Simulation summary

- CuSeO4·H2O (P-1): r2SCAN+U number of electrons in occupied 2p states per O atom 4.9, occupied O 2p band centre relative to the VBM -2.92 eV